Q: What does HSE give for orthorhombic PrAsS (space group Pnma)?
A: The undoped Seebeck coefficient (c, 300 K) is 35 μV/K, the undoped Seebeck coefficient (c, 600 K) is 40 μV/K and the undoped Seebeck coefficient (c, 900 K) is 29 μV/K.

Task: estimate the GGA-PBEsol result for tetragonal Co₂Pt (001) (space group I4₁/amd) (film thickness 21.9 Å).
Answer: work function 5.15 eV

Q: What does r²SCAN give for ScHfSb (space group I4/mmm)?
A: The bulk modulus is 94 GPa.

Q: What does r²SCAN give for tetragonal ordered In₀.₈Al₀.₂P₀.₈As₀.₂ (space group I4̄m2)?
A: The transverse speed of sound in a polycrystal is 2.808 km/s and the elastic Debye temperature is 318.1 K.

Task: estimate the HSE06 with spin–orbit coupling result for n-type carriers in orthorhombic Zn₂TaN₃ (space group Cmc2₁).
Answer: Seebeck coefficient at 600 K (doping 1e+18 per cm³) -575 μV/K, Seebeck coefficient at 600 K (doping 1e+19 per cm³) -378 μV/K, Seebeck coefficient at 600 K (doping 1e+20 per cm³) -196 μV/K and Seebeck coefficient at 600 K (doping 1e+21 per cm³) -90 μV/K

Q: What does r²SCAN with HSE06 band edges give for O-site C in X1-La₂SiO₅ (Wyckoff 4e, fractional coordinates (0.29, 0.07, 0.37), defect formation energy minimized over allowed chemical potentials)?
A: The formation energy with Fermi level at valence band top (charge +4) is -7.63 eV, the formation energy with Fermi level at valence band top (charge +3) is -5.08 eV, the formation energy with Fermi level at valence band top (charge +2) is -2.07 eV, the formation energy with Fermi level at valence band top (charge +1) is 1.16 eV, the formation energy with Fermi level at valence band top (charge -1) is 7.06 eV and the formation energy with Fermi level at valence band top (charge -2) is 10.81 eV.

Q: What does GFN1-xTB (tight binding) give for orthorhombic SnSi₅C₆ (space group Pmm2)?
A: The lowest optical phonon at the zone centre (negative if imaginary) is 119.3 cm⁻¹.

Q: What does r²SCAN+U give for cubic Tl₄SrMn₃F₁₂ (100) (space group Im3̄m) (outermost layer F, subsurface Tl₄F₂, from the bulk band edges)?
A: The surface electron affinity is 2.17 eV.

Q: What does r²SCAN give for tetragonal RbAgSnBi₂ (space group I4mm)?
A: The density is 7.49 g/cm³, the energy above competing phases is 26 meV/atom, the cohesive energy is 2.48 eV/atom and the states at Fermi level is 0.29 per eV per atom.

Q: What does GGA-PBEsol give for cubic CuZnGe (space group F4̄3m)?
A: The formation energy is 0.00 eV/atom.

Task: estimate the HSE result for orthorhombic GaAsO₄ (space group Pna2₁).
Answer: theoretical least direct gap 5.70 eV and theoretical band gap with spin-orbit coupling 5.63 eV

Q: What does r²SCAN give for orthorhombic LaPS (space group Pnma) (calculated at 300 K)?
A: The median free path (heat carriers) is 37 nm, the median speed (heat carriers) is 2.6 km/s and the median lifetime (heat carriers) is 14 ps.

Q: What does r²SCAN give for tetragonal RhPt₁₂In₃ (space group P4/mmm)?
A: The states at the Fermi level per eV per atom of its element (Rh 4d) is 1.35, the states at the Fermi level per eV per atom of its element (Pt 5d) is 0.87, the states at the Fermi level per eV per atom of its element (In 5s) is 0.082 and the states at the Fermi level per eV per atom of its element (In 5p) is 0.084.

Task: estimate the GGA-PBEsol result for ScRu3Al2 (space group P-3m1).
Answer: bulk modulus 194 GPa

Q: What does r²SCAN+U give for CoSnTeO6 (space group P-31c) (at 600 K)?
A: The lattice thermal conductivity within one 100 nm grain (a) is 3.4 W/(m K), the lattice thermal conductivity within one 100 nm grain (b) is 3.4 W/(m K) and the lattice thermal conductivity within one 100 nm grain (c) is 2.6 W/(m K).

Q: What does r²SCAN give for tetragonal NbV₂Ru₃ (space group P4/mmm) (remark: metallic, and in good metals electrons carry most of the heat)?
A: The bulk over shear modulus is 2.61, the longitudinal sound speed is 6.27 km/s, the transverse sound speed is 3.16 km/s, the mean sound speed is 3.54 km/s, the Debye temperature is 435 K and the minimum lattice thermal conductivity is 1.2 W/(m K).